DFT results

Ag2 Ca1 Mg2 Sn2 [R3̄m, rhombohedral] | r2SCAN | field gradient Vzz (Ca) 0.13 ×10²¹ V/m² | field gradient's asymmetry (Ca) 0.00 | quadrupole coupling size (Ca) 0.124 MHz | highest NQR line (Ca) 0.027 MHz | field gradient Vzz (Mg) 0.33 ×10²¹ V/m² | field gradient's asymmetry (Mg) 0.00
Au2 Ga3 Y1 [C2/m, monoclinic] | r2SCAN | field gradient Vzz (Y) 4.57 ×10²¹ V/m² | field gradient's asymmetry (Y) 0.18
Y2SCl4 [C2/c] | r2SCAN | field gradient Vzz (Y) 5.18 ×10²¹ V/m² | field gradient's asymmetry (Y) 0.96 | field gradient Vzz (S) 1.78 ×10²¹ V/m² | field gradient's asymmetry (S) 0.03 | quadrupole coupling size (S) 2.99 MHz | highest NQR line (S) 1.50 MHz
La2Sc2O5 [Imma] | r2SCAN | field gradient Vzz (La) -20.6 ×10²¹ V/m² | field gradient's asymmetry (La) 0.24 | quadrupole coupling size (La) 103 MHz | highest NQR line (La) 21.9 MHz
F11 Mn6 O1 [C2, monoclinic] | r2SCAN+U | field gradient Vzz (O) 12.3 ×10²¹ V/m² | field gradient's asymmetry (O) 0.42 | quadrupole coupling size (O) 7.60 MHz | highest NQR line (O) 2.21 MHz
O1 Se2 Sn1 Y1 [P4/nmm, tetragonal] | r2SCAN+rVV10 | field gradient Vzz (Y) 7.28 ×10²¹ V/m² | field gradient's asymmetry (Y) 0.00 | field gradient Vzz (Sn) -13.2 ×10²¹ V/m² | field gradient's asymmetry (Sn) 0.00 | field gradient Vzz (O) 1.38 ×10²¹ V/m² | field gradient's asymmetry (O) 0.00
Fe2 La1 Si2 Y1 [P4mm, tetragonal] | r2SCAN | field gradient Vzz (Fe) -1.45 ×10²¹ V/m² | field gradient's asymmetry (Fe) 0.48
Se4 Sr1 Tl2 Zr1 [P2/m, monoclinic] | r2SCAN+rVV10 | field gradient Vzz (Sr) -2.99 ×10²¹ V/m² | field gradient's asymmetry (Sr) 0.67 | quadrupole coupling size (Sr) 22.1 MHz | highest NQR line (Sr) 3.54 MHz | field gradient Vzz (Zr) -7.10 ×10²¹ V/m² | field gradient's asymmetry (Zr) 0.22
Ba3 Mo1 O9 Sn2 [C2/m, monoclinic] | r2SCAN+U | field gradient Vzz (Sn) -1.82 ×10²¹ V/m² | field gradient's asymmetry (Sn) 0.07 | field gradient Vzz (Mo) -10.7 ×10²¹ V/m² | field gradient's asymmetry (Mo) 0.09 | quadrupole coupling size (Mo) 5.70 MHz | highest NQR line (Mo) 1.71 MHz
B4 Nb1 Sc1 [Immm, orthorhombic] | r2SCAN | field gradient Vzz (Sc) 1.89 ×10²¹ V/m² | field gradient's asymmetry (Sc) 0.15 | quadrupole coupling size (Sc) 10.0 MHz | highest NQR line (Sc) 2.15 MHz | field gradient Vzz (Nb) 4.34 ×10²¹ V/m² | field gradient's asymmetry (Nb) 0.38
Bi2 Pd1 Pt7 Sb2 [I4/mmm, tetragonal] | r2SCAN | field gradient Vzz (Pd) -5.42 ×10²¹ V/m² | field gradient's asymmetry (Pd) 0.00 | quadrupole coupling size (Pd) 86.4 MHz | highest NQR line (Pd) 25.9 MHz | field gradient Vzz (Bi) -13.3 ×10²¹ V/m² | field gradient's asymmetry (Bi) 0.00
Cd1 F6 Th1 [Fm3̄m, cubic] | r2SCAN | field gradient Vzz (Cd) 0.00 ×10²¹ V/m² | field gradient Vzz (Th) 0.00 ×10²¹ V/m² | field gradient Vzz (F) 5.60 ×10²¹ V/m² | field gradient's asymmetry (F) 0.00
C₁₂H₁₆Cu₂N₈ [Fdd2, orthorhombic] | r2SCAN+rVV10 | field gradient Vzz (Cu) 6.90 ×10²¹ V/m² | field gradient's asymmetry (Cu) 0.86 | quadrupole coupling size (Cu) 36.7 MHz | highest NQR line (Cu) 20.5 MHz
Cs1 Na1 Sb2 [Pnma, orthorhombic] | r2SCAN+rVV10 | field gradient Vzz (Cs) 3.36 ×10²¹ V/m² | field gradient's asymmetry (Cs) 0.01 | quadrupole coupling size (Cs) 0.278 MHz | highest NQR line (Cs) 0.060 MHz | field gradient Vzz (Na) -0.36 ×10²¹ V/m² | field gradient's asymmetry (Na) 0.72
Ba2 Pu1 S6 Y1 [P2₁/c, monoclinic] | r2SCAN+rVV10 | field gradient Vzz (Ba) -4.32 ×10²¹ V/m² | field gradient's asymmetry (Ba) 0.36 | quadrupole coupling size (Ba) 24.6 MHz | highest NQR line (Ba) 12.6 MHz | field gradient Vzz (Y) 1.00 ×10²¹ V/m² | field gradient's asymmetry (Y) 0.56
Ga4 Ni1 Sr1 [Cmcm, orthorhombic] | r2SCAN | field gradient Vzz (Sr) 3.39 ×10²¹ V/m² | field gradient's asymmetry (Sr) 0.53 | quadrupole coupling size (Sr) 25.0 MHz | highest NQR line (Sr) 4.07 MHz | field gradient Vzz (Ni) -1.33 ×10²¹ V/m² | field gradient's asymmetry (Ni) 0.36